When Rb3Tl2PaSe6 (space group C2/m) is calculated with r2SCAN+rVV10, the states at the Fermi level is 0.26 per eV per atom.
When KCuSe3 (space group C2/c) is calculated with r2SCAN+rVV10, the states at the Fermi level is 0.20 per eV per atom.
When Ni9GeAs2 (space group P4/mmm) is calculated with r2SCAN, the states at the Fermi level is 0.70 per eV per atom.
When ThNbC2 (space group Pnma) is calculated with r2SCAN, the states at the Fermi level is 0.32 per eV per atom.
When Ca2Au3In4Si2 (space group Cmmm) is calculated with r2SCAN, the states at the Fermi level is 0.35 per eV per atom.
We ran r2SCAN on Y2IrPd (space group P4/mmm) and found that its states at the Fermi level is 0.43 per eV per atom.
When HfZrPt2Cu2In2 (space group P-4m2) is calculated with r2SCAN, the states at the Fermi level is 0.34 per eV per atom.
When YTiRh2 (space group P4/mmm) is calculated with r2SCAN, the states at the Fermi level is 0.70 per eV per atom.
When Gd3YAu4 (space group Pmm2) is calculated with r2SCAN, the states at the Fermi level is 0.66 per eV per atom.
We ran r2SCAN on ScMn6In6 (space group Immm) and found that its states at the Fermi level is 0.52 per eV per atom.
We ran r2SCAN on CrPt2Sn4 (space group R-3m) and found that its states at the Fermi level is 0.34 per eV per atom.
When Ti6Fe5Ga (space group Immm) is calculated with r2SCAN, the states at the Fermi level is 0.57 per eV per atom.
We ran r2SCAN on Y3ZnGa2 (space group P-3m1) and found that its states at the Fermi level is 0.52 per eV per atom.
We ran r2SCAN on Ti4MnSb2 (space group I4/mcm) and found that its states at the Fermi level is 0.41 per eV per atom.
We ran r2SCAN on SrIrGeSi2 (space group I4mm) and found that its states at the Fermi level is 0.35 per eV per atom.
We ran r2SCAN on SrY2Mg9 (space group R-3m) and found that its states at the Fermi level is 0.74 per eV per atom.
When Sc7Si2Te2 (space group Imm2) is calculated with r2SCAN, the states at the Fermi level is 0.59 per eV per atom.
We ran r2SCAN on Hf2Ta2AlC3 (space group P63/mmc) and found that its states at the Fermi level is 0.30 per eV per atom.
When MgPdAgZn (space group F-43m) is calculated with r2SCAN, the states at the Fermi level is 0.30 per eV per atom.
We ran r2SCAN on La5Si2C2 (space group Pbam) and found that its states at the Fermi level is 0.16 per eV per atom.
We ran r2SCAN on CaAg12 (space group I4/mmm) and found that its states at the Fermi level is 0.31 per eV per atom.
When Ba6Bi2IBr3 (space group C2/m) is calculated with r2SCAN+rVV10, the states at the Fermi level is 0.40 per eV per atom.
When V7Au (space group Pm-3) is calculated with r2SCAN, the states at the Fermi level is 1.19 per eV per atom.
When LaPt3Sn (space group P4mm) is calculated with r2SCAN, the states at the Fermi level is 0.38 per eV per atom.
We ran r2SCAN on Sr2In2Sn (space group C2/m) and found that its states at the Fermi level is 0.28 per eV per atom.
We ran r2SCAN on Ta2NbRh3 (space group P4/mmm) and found that its states at the Fermi level is 0.73 per eV per atom.
When BaSrCu4Si2 (space group P-6m2) is calculated with r2SCAN, the states at the Fermi level is 0.42 per eV per atom.
We ran r2SCAN on Ce2AlGe6 (space group C2/m) and found that its states at the Fermi level is 0.38 per eV per atom.
We ran r2SCAN on ScAuGa (space group P-62m) and found that its states at the Fermi level is 0.22 per eV per atom.
We ran r2SCAN on CaCu4Al2 (space group I4/mmm) and found that its states at the Fermi level is 0.30 per eV per atom.
We ran r2SCAN on Sc2HfCuAu2Zn3 (space group Amm2) and found that its states at the Fermi level is 0.64 per eV per atom.
We ran r2SCAN on CaPd3S4 (space group Pm-3n) and found that its states at the Fermi level is 0.038 per eV per atom.